Formula; Symmetry; System; Method; Computed energy band gap [eV]
Pa(PO4)F2; Pmmn; -; hybrid DFT (HSE06); 5.2
Ru₃Ni₃Ge₂Si₂; Cm; -0.5% biaxial strain in the (010) plane; DFT-PBEsol; 0.0